{"compound": "Ti₇Co₆Cu₂Sb₈", "space_group": "Imm2, orthorhombic", "method": "r2SCAN", "heat of formation [eV atom⁻¹]": -0.53}
{"compound": "BaCaZr₂O₆", "space_group": "Pmn2₁, orthorhombic", "system": "O vacancy (V_O)", "method": "the study of a defect (r²SCAN, against HSE06's band edges)", "O vacancy formation energy under O-poor conditions with the Fermi level at mid-gap [eV]": -1.60}
{"compound": "erbium antimonide/SiGe(110) metal-semiconductor junction", "method": "r²SCAN with HSE06 band edges", "remark": "this method failed its lab check; 4f levels left out", "Schottky barrier Φ_n [eV]": 0.95, "Schottky barrier Φ_p [eV]": 0.08}
{"compound": "PuGaSn", "space_group": "P6/mmm, hexagonal", "system": "(1,1) superlattice", "method": "r²SCAN-L", "remark": "doubtful: it includes the strain energy of another functional's geometry", "heat of formation [eV atom⁻¹]": -0.39}